Calculated properties

Ti4AuAsO2 (P-6m2) | DFT (PBEsol) | average volume per atom: 12.9 Å³/atom